LaGdHf₂O₇ (Imma) by r2SCAN => Gd-site μ_spin magnitude (incl. SOC) 6.82 Bohr magnetons